compound  symmetry  method  unscreened plasma frequency [eV]  Fermi-surface rms average of v_F [×10⁵ m/s]  bulk resistivity × electron mean free path [×10⁻¹⁶ Ω m²]  plasma frequency along the direction where it is lowest [eV]  Drude plasma energy (maximum over directions) [eV]  resistivity–mean free path product along the best axis [×10⁻¹⁶ Ω m²]
Hf4MoC3N2  No. 166  DFT (r2SCAN)  3.89  5.59  19.3  1.87  4.58  14.0